Fe2CoNiSb8 in P-1
functional: r2SCAN
unit cell volume: 246.8 Å³
number of formula units Z: 1
volume per atom: 20.57 Å³

PtTa8 in Fmmm, orthorhombic
functional: r2SCAN+SOC
unit cell volume: 632.3 Å³
number of formula units Z: 4

Ge2C3 in Imm2
functional: GFN1-xTB (tight binding)
unit cell volume (Z = 4): 230.7 Å³

Cl4Fe2O in P-1, triclinic
functional: r2SCAN
unit cell volume: 181.2 Å³
number of formula units Z: 1

CaHf2O5 in Imm2, orthorhombic
functional: r2SCANh
unit cell volume: 199.7 Å³
number of atoms in the cell: 16

TlOCl in Pmmn
functional: rev-vdW-DF2
unit cell volume (6 atoms): 128.4 Å³

Sc3CAs in Cmcm
functional: HSE06
unit cell volume (Z = 4): 345.4 Å³
volume per atom: 17.27 Å³

TmZn in Pm-3m, cubic
functional: r2SCAN
unit cell volume: 42.56 Å³
number of formula units Z: 1
volume per atom: 21.28 Å³

Pd7Zn in Fm-3m, cubic
functional: PBEsol
unit cell volume: 459.8 Å³
number of atoms in the cell: 32

C2NbTaW in P2/m, monoclinic
functional: PBEsol
unit cell volume: 121.7 Å³
number of formula units Z: 2
volume per atom: 12.17 Å³

Ag2Bi2CuFeO8 in P-4, tetragonal
functional: r2SCAN
unit cell volume: 209.5 Å³
number of formula units Z: 1

MoPRu in Pnma, orthorhombic
functional: r2SCAN
unit cell volume: 161.9 Å³
number of atoms in the cell: 12
volume per atom: 13.49 Å³

TaNbC in P3m1
functional: r2SCAN
unit cell volume (Z = 1): 41.88 Å³

Ga3InPSb3 in Pmm2, orthorhombic
functional: r2SCAN
unit cell volume (8 atoms): 223.8 Å³
volume per atom: 27.98 Å³

LaLuO3 in P3m1, trigonal
functional: MACE-MPA-0 (machine-learned potential)
unit cell volume (5 atoms): 73.37 Å³
volume per atom: 14.67 Å³

ordered MgSe0.875S0.125 in F-43m, cubic
functional: r2SCAN
unit cell volume: 1652 Å³
number of atoms in the cell: 64

AlInSb2 in P-4m2, tetragonal
functional: r2SCAN
unit cell volume: 128.9 Å³
number of formula units Z: 1
volume per atom: 32.21 Å³

K2NaAuO2 in Ibam
functional: r2SCAN
unit cell volume: 437.3 Å³
number of atoms in the cell: 24
volume per atom: 18.22 Å³

S2SeSn2Te in P1, triclinic
functional: vdW-DF3-opt1
unit cell volume (6 atoms): 153.8 Å³

BaCoLaO4 in I4mm, tetragonal
functional: PBEsol
unit cell volume (Z = 2): 192.2 Å³

F7K3Si in P4/mbm, tetragonal
functional: PBEsol
unit cell volume (22 atoms): 323.9 Å³

GeN8PbSi4 in Pm, monoclinic
functional: GFN1-xTB (tight binding)
unit cell volume: 171.2 Å³
number of atoms in the cell: 14
volume per atom: 12.23 Å³

HgTe in Pnma, orthorhombic
functional: rev-vdW-DF2
unit cell volume (Z = 4): 255.8 Å³

AgF6Rb2Y in Fm-3m, cubic
functional: SevenNet-0 (machine-learned potential)
unit cell volume: 801.5 Å³
number of atoms in the cell: 40
volume per atom: 20.04 Å³

CCrTi3 in P2/m, monoclinic
functional: r2SCAN
unit cell volume: 551.2 Å³
number of formula units Z: 8

In2TaTi3 in P-3m1, trigonal
functional: r2SCAN+SOC
unit cell volume (Z = 1): 109.5 Å³

Ca3MnO4 in C2/m, monoclinic
functional: r2SCAN+U
unit cell volume: 208.5 Å³
number of atoms in the cell: 16

AgAlIn2La in I-4m2, tetragonal
functional: r2SCAN
unit cell volume: 242.0 Å³
number of formula units Z: 2
volume per atom: 24.20 Å³

BC8N in Cc
functional: r2SCAN
unit cell volume (80 atoms): 740.0 Å³
volume per atom: 9.250 Å³

stishovite (SiO2) in P42/mnm
functional: PBEsol
unit cell volume: 47.20 Å³
number of atoms in the cell: 6
volume per atom: 7.867 Å³

Li2Sr4Cd3P6 in Cmcm
functional: r2SCAN
unit cell volume (Z = 4): 1364 Å³
volume per atom: 22.73 Å³

Sr2MnO4 in I4/mmm
functional: SevenNet-0 (machine-learned potential)
unit cell volume (Z = 2): 187.4 Å³